Calculated properties

rVV10 run on monoclinic PdNb₂S₄Se₂ [C2/m] finished: conventional cell volume (Z = 2) = 376.2 Å³, volume per atom = 20.90 Å³
DFT-r2SCAN run on orthorhombic DyGa [Cmcm] finished: conventional cell volume = 189.1 Å³, number of formula units Z = 4, volume per atom = 23.64 Å³